ZrTaC2 in P3m1
functional: GGA-PBEsol
unit-cell volume: 141.4 Å³
number of atoms in the cell: 12
volume per atom: 11.78 Å³

ordered K0.5Li0.5I in P4/mmm
functional: PBE+D3(BJ)
unit-cell volume: 142.8 Å³
number of atoms in the cell: 4

CsCdSb in P4/nmm
functional: GGA-PBEsol
unit-cell volume (6 atoms): 212.0 Å³
volume per atom: 35.33 Å³

AlTaO3 in C2/m
functional: HSE06 hybrid DFT
unit-cell volume (Z = 8): 696.4 Å³

PtGe2O6 in Pbcn
functional: r2SCAN meta-GGA
unit-cell volume (Z = 4): 348.5 Å³
volume per atom: 9.680 Å³

Si2GeSn in P3m1
functional: GGA-PBE
unit-cell volume: 99.60 Å³
number of formula units Z: 1

rock salt LaS
functional: RPBE
unit-cell volume (Z = 4): 208.5 Å³

CsAuZnTeSe in C2/m
functional: rev-vdW-DF2
unit-cell volume (20 atoms): 642.0 Å³

ZrTi2Se6 in R-3
functional: rVV10
unit-cell volume (hexagonal axes): 639.3 Å³
number of atoms in the cell: 27

Sr4Sb2O in I4mm
functional: DFT-LDA
remark: doubtful
unit-cell volume (Z = 2): 401.2 Å³

Cs4AuBr3 in Cmmm
functional: HSE06 hybrid DFT
unit-cell volume: 803.0 Å³
number of formula units Z: 2

MgWO4 in C2/c
functional: rVV10
unit-cell volume: 291.0 Å³
number of formula units Z: 4

Ge3SiO8 in P3_121
functional: r2SCAN meta-GGA
unit-cell volume: 479.5 Å³
number of formula units Z: 3
volume per atom: 13.32 Å³

ZrV2O4 in Fd-3m
functional: r²SCAN+U
unit-cell volume (Z = 8): 675.4 Å³
volume per atom: 12.06 Å³

SnSi3O8 in C2/m
functional: DFT-LDA
unit-cell volume: 208.1 Å³
number of formula units Z: 2
volume per atom: 8.672 Å³

Bi2MnSnS6 in C2/m
functional: r²SCAN+rVV10
unit-cell volume: 3255 Å³
number of atoms in the cell: 140